Compound  Space group  Theory  Average interband contribution to Im(ε) in the 800–2500 nm range
Ga5Ru6Nb  Cmmm  r2SCAN  21